Calculated properties

## Mg4ZnO5 (space group I4/m)
r2SCAN results
volume of the unit cell: 187.6 Å³
number of formula units Z: 2

## rhombohedral LiBiCr2O6 (space group R3)
r2SCAN results
volume of the unit cell (hexagonal axes): 314.4 Å³
number of formula units Z: 3
volume per atom: 10.48 Å³

## orthorhombic ZrTa3Al2 (space group Fmm2)
PBEsol results
volume of the unit cell: 422.9 Å³
number of formula units Z: 4

## BaAgBiSe3 (space group P21/m)
r2SCAN results
volume of the unit cell: 351.4 Å³
number of atoms in the cell: 12